formula; symmetry; functional; λ at the reflectance dip [nm]; reflectance at the dip [%]
Pt2Al3; P-3m1; r²SCAN; 620; 38
Ti4C2SbAs; P-6m2; r²SCAN; 470; 38